Simulation summary

rev-vdW-DF2 predicts that monoclinic Cs2BiGaBr6 (#12) has a net spin moment of 0.00 μB/atom. r2SCAN+U predicts that triclinic Cs3NiO2(O2)2 (#2) has an E_form of -1.07 eV per atom.